DFT results

r²SCAN+rVV10 gives C10H12O14Y2 in P-1, no. 2 a volume of the conventional unit cell of 361.8 Å³ and a number of atoms in the cell of 38. r²SCAN+SOC gives YHfCu4Al2 in P-6m2, no. 187 a unit cell volume (Z = 1) of 128.3 Å³ and a volume per atom of 16.04 Å³. HSE predicts that LiAgHgSiSe3Te in P1 has a unit-cell volume (8 atoms) of 211.0 Å³. rSCAN predicts that MgZnO2 in R-3m, no. 166 has a volume of the unit cell (hexagonal axes) of 113.5 Å³, a number of formula units Z of 3 and a volume per atom of 9.459 Å³. r²SCAN predicts that Lu4Pd3 in P-3 has a unit cell volume (21 atoms) of 471.4 Å³. r²SCAN predicts that Mg4La4BiSb3O2 in Amm2, no. 38 has a unit cell volume (28 atoms) of 664.2 Å³. r²SCAN+rVV10 gives InSbTe3 in Pnma a cell volume (20 atoms) of 697.4 Å³. GGA-PBE gives CaMn2O4 in C2/c, no. 15 a unit-cell volume of 340.3 Å³ and a number of atoms in the cell of 28. r²SCAN+rVV10 gives AgZnInSe3 in I-42d, no. 122 a unit-cell volume (48 atoms) of 1236 Å³. GGA-PBEsol gives In2SnPb in I-4m2, no. 119 a unit-cell volume (Z = 2) of 217.1 Å³. r²SCAN gives Y2CoMnO6 in P21/c a unit-cell volume of 217.6 Å³ and a number of atoms in the cell of 20. GGA-PBEsol predicts that SnSiGe4N8 in Pm, no. 6 has a cell volume of 176.1 Å³ and a number of formula units Z of 1. r²SCAN predicts that Ba4Lu2O4(O2)3 in P-1, no. 2 has a volume of the unit cell of 544.0 Å³ and a number of formula units Z of 2. r²SCAN+D3(BJ)+SOC predicts that Zr2C in R-3m, no. 166 has a volume of the conventional unit cell (hexagonal axes, 9 atoms) of 153.7 Å³. r²SCAN gives PtPd5Si3 in Amm2, no. 38 a volume of the conventional unit cell of 256.9 Å³ and a number of atoms in the cell of 18. PET-MAD-S 1.6 (machine-learned potential) predicts that MgSiN2 in R3m has a volume of the conventional unit cell (hexagonal axes, Z = 3) of 129.5 Å³. r²SCAN predicts that Mg2B3 in C2/m, no. 12 (remark: doubtful: the cell's symmetry or starting geometry may have kept it from a lower structure) has a unit cell volume of 134.8 Å³ and a number of formula units Z of 2. PBE+D3(BJ) predicts that LaCI in C2/m, no. 12 has a cell volume (12 atoms) of 333.5 Å³. GGA-PBEsol gives Cd2SnHg3Te6 in Cm, no. 8 a unit cell volume of 664.0 Å³ and a number of formula units Z of 2. GFN1-xTB (tight binding) gives ordered In0.25Ga0.75P in Pmm2, no. 25 a cell volume V (8 atoms) of 185.0 Å³ and a volume per atom of 23.13 Å³. DFT-LDA gives zinc-blende CdSe in F-43m, no. 216 a unit cell volume of 216.6 Å³, a number of atoms in the cell of 8 and a volume per atom of 27.08 Å³. r²SCAN predicts that CdZnS2 in R3m has a unit cell volume (hexagonal axes) of 536.9 Å³, a number of formula units Z of 6 and a volume per atom of 22.37 Å³. r²SCAN predicts that GeO2 in P21/c has a cell volume V (Z = 8) of 358.3 Å³ and a volume per atom of 14.93 Å³. PET-OMat-S (machine-learned potential) gives Cd3ZnTe2Se2 in C2 a volume of the unit cell of 499.7 Å³ and a number of atoms in the cell of 16. GGA-PBEsol predicts that ScS in P6_3/mmc, no. 194 has a volume of the conventional unit cell of 137.1 Å³, a number of atoms in the cell of 8 and a volume per atom of 17.14 Å³. r²SCAN predicts that BaRhO6I in P312, no. 149 (remark: doubtful: two programs disagree under PBEsol) has a volume of the conventional unit cell (Z = 1) of 137.5 Å³. GGA-PBEsol gives Mn5Au in Cmmm, no. 65 a unit cell volume of 145.2 Å³ and a number of atoms in the cell of 12. r²SCAN+D3(BJ)+SOC predicts that MgO2 in Immm, no. 71 has a unit cell volume (6 atoms) of 56.22 Å³. HSE predicts that Ba2LaNbO6 in I4/m, no. 87 has a volume of the unit cell (Z = 2) of 320.7 Å³. r²SCAN predicts that BaLaNaS3 in Cmcm has a conventional cell volume (24 atoms) of 659.3 Å³. GGA-PBEsol predicts that InNaO in P-42m has a conventional cell volume (12 atoms) of 257.6 Å³. rev-vdW-DF2 predicts that SnHgSe2 in P-6m2 has a unit cell volume of 267.1 Å³, a number of atoms in the cell of 8 and a volume per atom of 33.39 Å³.